Simulation summary

Within r2SCAN + SOC, Cs3RbCu2P2 (space group Pm) is found to have an Eg (r2SCAN+SOC) of 0.91 eV.
Cs 3d5/2 core electrons in CH4CsN3 (space group Pnma, no. 62) was studied in HSE, where its EB referred to the valence-band maximum (VBM) equals 719.58 eV.
β-YF3-type YF3 (001) with a Sb (0001) overlayer was studied in r2SCAN+rVV10 (remark: this method failed a lab check: a work of adhesion's change between two substrates), where its work of separation W_sep equals 0.32 J/m^2 and its work of adhesion (capped at twice the metal surface energy) equals 0.32 J/m^2.
Within GGA-PBEsol, BaBTe3 (space group P1, no. 1) is found to have a cell volume per atom of 34 Å³/atom.
Within r²SCAN, Mn2Si (space group Pnma, no. 62) is found to have a silicon electric field gradient (Vzz) of 3.18 ×10²¹ V/m² and a silicon electric field gradient (EFG) asymmetry parameter of 0.02.
Within GGA-PBEsol, NiCo10Fe (space group Pmm2, no. 25) is found to have a longest Co–neighbour distance in the first coordination sphere of 2.483 angstrom.
Within MS-PBEl, CaSr2BaTe4 (space group P2/m, no. 10) is found to have a cell volume per atom of 39 Å³/atom.
Within HSE, Ho2SiI2 (space group R-3m) is found to have a crystallographic density Dx of 5.83 g cm⁻³ and an E_hull (compound itself excluded from the hull) of -23 meV per atom.
Within HSE, interstitial O in melt-quenched amorphous Te33.33O66.67 (mean value for the sites sampled) (remark: this method failed its lab check; a learned potential made the glass) is found to have a U_eff = E(q+1) + E(q−1) − 2E(q) at q = -1 of -1.15 eV.
Y4Mg5Sr (space group P4/mmm, no. 123) was studied in GGA-PBEsol, where its density of states within about 0.4 eV of the Fermi energy equals 1.010 states/eV per atom.
Hf2ZrC2N (space group Immm) was studied in r²SCAN, where its net spin moment equals 0.0 μB/atom.
Sn2NiFeNb2 (space group I-42d, no. 122) was studied in r²SCAN, where its compression modulus equals 164 GPa.
NiLa2Ge2 (space group C2/m, no. 12) was studied in r²SCAN, where its C46 equals 9.3 GPa.
Within r2SCAN+rVV10, ThCaTl2Te4 (space group P2/m, no. 10) is found to have an E_form of -1.2 eV atom⁻¹.
Within G0W0+BSE, GaPOS3 (space group P1, no. 1) (uniaxial strain ∥ [001]: +2.4%) is found to have a binding energy E_bind of the lowest momentum-direct exciton of 0.629 eV, an E_opt (first bright exciton) of 4.811 eV and a n_BSE(589 nm) of 2.205.
LuGd7O12 (space group I2_12_12_1, no. 24) was studied in r²SCAN, where its convex hull distance ΔE_hull equals 4 meV per atom, its cohesive energy (E_coh) equals 7.06 eV atom⁻¹ and its crystallographic density Dx equals 7.86 g cm⁻³.